Calculations on tetragonal Sc2VS4Cl2 (space group I4/mmm, no. 139) with PET-OMat-S (machine-learned potential) yield a cell volume of 515.2 Å³, a number of atoms in the cell of 18 and a volume per atom of 28.62 Å³.

With r2SCAN, we obtain for triclinic Bi6RuO12 (space group P-1, no. 2) a unit cell volume (Z = 1) of 284.8 Å³ and a volume per atom of 14.99 Å³.